Calculated properties

SrFe4Si2P2 [P4/nmm] by r²SCAN => volume of the unit cell 1066 Å³, number of atoms in the cell 72